Computed values

Q: What does r2SCAN+rVV10 give for Si2GeO6 [C2]?
A: The unit cell volume is 226.2 Å³ and the number of formula units Z is 2.

Q: What does PET-OMat-S (machine-learned potential) give for InAl2SbAs2 [Cm]?
A: The unit cell volume is 329.8 Å³, the number of atoms in the cell is 12 and the volume per atom is 27.49 Å³.